DFT results

AmBiBa2O6 (C2/m, no. 12) | r2SCAN meta-GGA | 5p orbital population per Ba atom (occupied states): 5.9 | occupied Ba 5p band center relative to the valence band maximum: -11.83 eV | 6s orbital population per Bi atom (occupied states): 1.7 | occupied Bi 6s band center relative to the valence band maximum: -8.51 eV | 6p orbital population per Bi atom (occupied states): 1.3 | occupied Bi 6p band center relative to the valence band maximum: -4.39 eV
Tl2FeF6 (P-1) | r²SCAN+U | 6s orbital population per Tl atom (occupied states): 1.4 | occupied Tl 6s band center relative to the Fermi level: -3.82 eV | 6p orbital population per Tl atom (occupied states): 0.6 | occupied Tl 6p band center relative to the Fermi level: -4.32 eV | 3d orbital population per Fe atom (occupied states): 5.5 | occupied Fe 3d band center relative to the Fermi level: -7.00 eV
C6H8N4O4 (Cc, no. 9) | r²SCAN+rVV10 | 2p orbital population per N atom (occupied states): 3.1 | occupied N 2p band center relative to the valence band maximum: -6.04 eV
U3Ba2S9 (C2/c, no. 15) | r²SCAN+rVV10 | 5p orbital population per Ba atom (occupied states): 6.0 | occupied Ba 5p band center relative to the valence band maximum: -12.79 eV | 6d orbital population per U atom (occupied states): 2.6 | 5f orbital population per U atom (occupied states): 2.8 | occupied U 5f band center relative to the valence band maximum: -1.28 eV | 3p orbital population per S atom (occupied states): 4.6
SnZnNi2 (Fm-3m, no. 225) | r2SCAN meta-GGA | 3d orbital population per Ni atom (occupied states): 9.1 | occupied Ni 3d band center relative to the Fermi level: -1.96 eV | 3d orbital population per Zn atom (occupied states): 10 | occupied Zn 3d band center relative to the Fermi level: -7.77 eV | 5s orbital population per Sn atom (occupied states): 1.5 | occupied Sn 5s band center relative to the Fermi level: -8.85 eV
C28H26N4O10S2 (P-1, no. 2) | r²SCAN+rVV10 | 2p orbital population per N atom (occupied states): 3.3 | occupied N 2p band center relative to the valence band maximum: -5.28 eV | 3p orbital population per S atom (occupied states): 3.8 | occupied S 3p band center relative to the valence band maximum: -3.62 eV
CoMnCrGe (F-43m, no. 216) | r2SCAN meta-GGA | 3d orbital population per Cr atom (occupied states): 5.1 | occupied Cr 3d band center relative to the Fermi level: -2.12 eV | 3d orbital population per Mn atom (occupied states): 5.9 | occupied Mn 3d band center relative to the Fermi level: -2.46 eV | 3d orbital population per Co atom (occupied states): 7.9 | occupied Co 3d band center relative to the Fermi level: -2.33 eV
Y2Fe3Ge4 (Cmce) | r2SCAN meta-GGA | 4p orbital population per Ge atom (occupied states): 3.0 | occupied Ge 4p band center relative to the Fermi level: -3.24 eV
GaRuSc2C (P4/mmm, no. 123) | r2SCAN meta-GGA | 4p orbital population per Ga atom (occupied states): 2.5 | occupied Ga 4p band center relative to the Fermi level: -2.47 eV | 2p orbital population per C atom (occupied states): 3.3 | occupied C 2p band center relative to the Fermi level: -4.17 eV
InZrHf (I4mm, no. 107) | r2SCAN meta-GGA | 5p orbital population per In atom (occupied states): 2.4 | occupied In 5p band center relative to the Fermi level: -2.59 eV
SnGa7Sr2 (P-4m2, no. 115) | r2SCAN meta-GGA | 5p orbital population per Sn atom (occupied states): 2.6 | occupied Sn 5p band center relative to the Fermi level: -3.81 eV
Cs2RbGaO3 (C2/m) | r2SCAN meta-GGA | 5p orbital population per Cs atom (occupied states): 5.9 | occupied Cs 5p band center relative to the valence band maximum: -7.81 eV | 4p orbital population per Rb atom (occupied states): 6.0 | occupied Rb 4p band center relative to the valence band maximum: -10.41 eV | 4s orbital population per Ga atom (occupied states): 0.6 | occupied Ga 4s band center relative to the valence band maximum: -5.23 eV